Computed values

formula, space group, theory, result
Ti4Al3, "P6/mmm, no. 191", r²SCAN, Ti 3d PDOS per atom integrated over occupied states 2.9; barycentre of the filled part of the Ti 3d band referenced to the Fermi energy -1.16 eV; Al 3p PDOS per atom integrated over occupied states 2.6; barycentre of the filled part of the Al 3p band referenced to the Fermi energy -3.15 eV
CaLaSn2, Amm2, r²SCAN, Sn 5p PDOS per atom integrated over occupied states 3.1; barycentre of the filled part of the Sn 5p band referenced to the Fermi energy -2.20 eV